DFT results

We ran r²SCAN+rVV10 on C$_{12}$H$_{13}$ClN$_{2}$OS in P$\bar{1}$ and found that its average QTAIM atomic volume of C is 9.3 Å^3, its average QTAIM atomic volume of H is 6.1 Å^3, its average QTAIM atomic volume of O is 17.8 Å^3, its average QTAIM atomic volume of N is 11.6 Å^3, its average QTAIM atomic volume of S is 30.7 Å^3 and its average QTAIM atomic volume of Cl is 29.9 Å^3.
We ran r²SCAN on Sr$_{3}$MgRu$_{2}$O$_{9}$ in P2$_{1}$/c and found that its average QTAIM atomic volume of Sr is 15.6 Å^3, its average QTAIM atomic volume of Mg is 4.4 Å^3, its average QTAIM atomic volume of Ru is 9.5 Å^3 and its average QTAIM atomic volume of O is 12.5 Å^3.
We ran r²SCAN on TiMn2Rh3 in Cmmm and found that its average QTAIM atomic volume of Ti is 9.0 Å^3, its average QTAIM atomic volume of Mn is 10.8 Å^3 and its average QTAIM atomic volume of Rh is 18.3 Å^3.
When MoPt$_{3}$ in P4/mmm is calculated with r²SCAN, the average QTAIM atomic volume of Mo is 12.4 Å^3 and the average QTAIM atomic volume of Pt is 16.1 Å^3.